PET-OMat-S (machine-learned potential) predicts that In6P3NSb2 in P3m1 has a B0 of 49 GPa. r2SCAN gives SrIrAl4 in Pmma an unscreened free-electron (Drude) plasma energy of 3.91 eV, a smallest principal value of unscreened ħω_p of 3.17 eV, a position of the lowest plasmon resonance of 14.65 eV, a solar energy absorption of an opaque layer of 49 %, a light transmittance τv of a 10 nm layer of 18 % and a bandwidth of hyperbolic dispersion of 0.00 eV. r²SCAN shifted to the HSE06 gap predicts that Ra3Am2O5Te in Pmmm has a real part of the refractive index for E ∥ a at 589 nm of 2.16, an index of refraction for b-polarized light (589 nm) of 2.14 and an index of refraction for c-polarized light (589 nm) of 2.21. r2SCAN predicts that Cs2KInH6 in Fm-3m has a mean atoms-in-molecules (AIM) charge on Cs of 0.78 e, a mean atoms-in-molecules (AIM) charge on K of 0.78 e, a mean atoms-in-molecules (AIM) charge on In of 1.22 e and a mean atoms-in-molecules (AIM) charge on H of -0.59 e.